half-Heusler TiNiGe, (110) surface plane, 9.9 Å thick film by GW (G0W0@r2SCAN) (remark: doubtful) → calculated band gap 0.42 eV
TiGa2 (No. 141) by DFT-HSE06 → calculated band gap 0.00 eV
CsLiZnS2 (No. 119) by SCAN+rVV10 → calculated band gap 3.22 eV
Sc2InGaO6 (No. 164) by DD-r2SCANH → calculated band gap 4.73 eV
ordered Cd0.5Zn0.5S (No. 186) by GW (G0W0@HSE06) → calculated band gap 2.90 eV
TaTiSi4 (No. 12), in the unit cell of ZrTiSi4 by HISS → calculated band gap 0.00 eV
AgZnGaTe3 (No. 8) by DFT-HSE06 → calculated band gap 0.98 eV
Ta5Cu3 (No. 123) by AM05 → calculated band gap 0.00 eV
CuTa2O6 (C2/m) by DFT-HSE06 → calculated band gap 3.72 eV; vs lab value: CuTa2O6 (phase not stated): band gap = 2.4 eV
iron monosilicide (FeSi), (110) surface slab, ≈14-Å-thick layer by HISS → calculated band gap 0.00 eV
cubic magnesium germanide, +2% biaxial strain parallel to (111) by DFT-r2SCAN → calculated band gap 0.33 eV; vs lab value: unstrained Mg2Ge (antifluorite, Fm-3m): band gap = 0.54 eV (298 K, indirect)
Li2ZnScInSe4S (No. 8) by DFT-PBEsol → calculated band gap 1.93 eV
InGa6As5Sb2 (No. 44) by DFT-HSE06 → calculated band gap 0.48 eV
Hf3ZrC4 (Pmmm), on the lattice of Hf3TaC4 by DFT-HSE06 → calculated band gap 0.00 eV
KIn5Te8 (No. 12) by r2SCAN+rVV10 → calculated band gap 0.60 eV
Zn3In2Te2 (No. 166) by DFT (LDA) → calculated band gap 0.00 eV
Y4CuC2S (No. 187) by DFT-r2SCAN → calculated band gap 0.00 eV
AgCo4Ni3 (No. 156), -1.5% biaxial strain parallel to (0001) by DFT-HSE06 → calculated band gap 0.00 eV
La2InSi2 (No. 55) by DFT-r2SCAN → calculated band gap 0.00 eV
Na2PHS4 (Pmn21) by r2SCAN+rVV10 → calculated band gap 2.49 eV
SmLuS3 (Cmcm) by DFT-r2SCAN (remark: 4f levels left out) → calculated band gap 1.02 eV
CoNb3Se6 (P6322) by DFT-HSE06 → calculated band gap 0.00 eV
Cu3PaSe4 (No. 215) by DFT-HSE06 → calculated band gap 1.36 eV
Sc4AsSe3 (No. 139) by HSE12s+SOC → calculated band gap 0.00 eV
Hf2Sn2PtS10 (No. 164) by r2SCAN+rVV10 → calculated band gap 1.04 eV
CaLa2TiO6 (No. 148) by DFT-HSE06 → calculated band gap 4.97 eV
TiGeO4 (No. 119) by DFT-HSE06 → calculated band gap 4.02 eV
AcCrTeO6 (P312) by DFT-HSE06 → calculated band gap 4.10 eV
TlNbOCl4 (No. 5) by DFT-HSE06 → calculated band gap 2.62 eV
CaCd5As2Cl6 (No. 164) by DFT-HSE06 → calculated band gap 2.89 eV
K2AcNpS4 (No. 10) by r2SCAN+rVV10 → calculated band gap 1.08 eV
dehydroxylated pyrophyllite (Al2Si4O11), +2.25% biaxial strain parallel to (001) by HSE06+D3(BJ) → calculated band gap 6.02 eV